Computed values

PdCuSbO (P4/nmm)
functional: MACE-MPA-0 (machine-learned potential)
stiffness matrix element C44: 9.97 GPa
Poisson's ratio from the Hill-averaged bulk and shear moduli: 0.342